HSE06+D3 gives Ga2HgS4 (space group I-4, no. 82) a calculated minimum direct band gap of 2.78 eV, a density of 5.10 g/cm^3 and an energy above the lowest-energy combination of other phases of -36 meV atom⁻¹. In experiments on Ga2HgS4 (I-4), the smallest direct gap is 2.85 eV (single crystal, 300 K, approximate, onset of direct transitions, Schottky barrier photosensitivity spectrum) and the density is 5 g/cm³ (defect chalcopyrite).

HSE06 hybrid DFT gives Cu2KI3 (space group Cmc21, no. 36) a calculated minimum direct band gap of 2.97 eV.

HSE06 hybrid DFT predicts that LaTl2LiCl6 (space group Fm-3m, no. 225) has a calculated minimum direct band gap of 5.15 eV.

r2SCAN meta-GGA predicts that chalcopyrite-type NaPN2 has a calculated minimum direct band gap of 5.43 eV.